Calculated properties

Ca2MgGaN [P4/mmm]; r²SCAN; rigidity modulus: 43.4 GPa; E-modulus: 105 GPa; Poisson's ratio: 0.21; density ρ: 3.08 g/cm^3; bulk modulus: 60.2 GPa; universal anisotropy: 0.29
La4PdPt [P4/mcc]; r²SCAN; rigidity modulus: 11.6 GPa; E-modulus: 32.4 GPa; Poisson's ratio: 0.39; density ρ: 8.05 g/cm^3; bulk modulus: 49.7 GPa; universal anisotropy: 0.48
Ni2Fe3W(PO4)6 [R3]; r²SCAN+U; rigidity modulus: 59.1 GPa; E-modulus: 156 GPa; Poisson's ratio: 0.32; density ρ: 3.97 g/cm^3; bulk modulus: 143 GPa; universal anisotropy: 0.14
YMgB [Cmcm]; r²SCAN; rigidity modulus: 43.9 GPa; E-modulus: 105 GPa; Poisson's ratio: 0.20; density ρ: 3.55 g/cm^3; bulk modulus: 53.0 GPa; universal anisotropy: 2.1
CaGa2GeN4 [I-42m]; r²SCAN; rigidity modulus: 63 GPa; E-modulus: 165 GPa
CaPd2Al3 [P6/mmm]; r²SCAN; rigidity modulus: 57.2 GPa; E-modulus: 145 GPa; Poisson's ratio: 0.27; density ρ: 5.17 g/cm^3; bulk modulus: 106 GPa; universal anisotropy: 0.04
Ba2La2Bi3 [P2_13]; r²SCAN+rVV10; rigidity modulus: 18 GPa; E-modulus: 46 GPa
WNi12Zn3 [P4/mmm]; r²SCAN; rigidity modulus: 93.3 GPa; E-modulus: 244 GPa; Poisson's ratio: 0.31; density ρ: 10.1 g/cm^3; bulk modulus: 209 GPa; universal anisotropy: 1.2